DFT results

Q: What does r2SCAN meta-GGA give for FePdPt (space group I4mm)?
A: The magnetocrystalline anisotropy field from self-consistent r2SCAN calculations is 6.2 T, the κ (magnetic hardness, r2SCAN, self-consistent) is 1.70, the upper bound on (BH)_max from self-consistent r2SCAN is 226 kJ/m³ and the magnetisation μ_0M computed with the r²SCAN functional is 1.07 T.